Task: estimate the r2SCAN result for Ga5Ge2Bi (No. 4).
Answer: net moment 0.00 μB/formula unit

Task: estimate the r2SCAN result for TaMoO5 (C2/c).
Answer: net moment 0.00 μB/formula unit